Computed values

DFT (PBEsol) gives monoclinic Pb6Se5Te in C2/m (remark: doubtful: the gap is so narrow that the bands may be inverted) a direction-averaged hole mass m_h (harmonic mean) of 0.096 mₑ.

r2SCAN meta-GGA gives Al3B2As5 in Imm2 (on the lattice of Ga3B2As5) a direction-averaged hole mass m_h (harmonic mean) of 0.230 mₑ.

r2SCAN meta-GGA gives tetragonal rubidium aluminate (RbAlO2) in I-42d a direction-averaged hole mass m_h (harmonic mean) of 1.835 mₑ.

r2SCAN+rVV10 gives hexagonal MgCdZnTe3 in P63mc a direction-averaged hole mass m_h (harmonic mean) of 0.336 mₑ.

DFT (PBEsol) gives tetragonal Na2HgS2 in I4/mmm (remark: doubtful) a direction-averaged hole mass m_h (harmonic mean) of 1.123 mₑ.

HSE06 hybrid DFT gives LuBiH2O2S2 in Pm (remark: doubtful) a direction-averaged hole mass m_h (harmonic mean) of 0.363 mₑ.

DFT (PBEsol) predicts that CNAS (Ca3Al3Si2NbO14) (remark: doubtful) has a direction-averaged hole mass m_h (harmonic mean) of 2.961 mₑ.

DFT (PBEsol) predicts that orthorhombic CaMgPd2O6 in Amm2 (remark: doubtful) has a direction-averaged hole mass m_h (harmonic mean) of 2.321 mₑ.